bilayer Fe3S4 by r2SCAN+rVV10 => interlayer shear stiffness 10.0 GPa/nm, interlayer distance between facing atomic planes 3.119 Å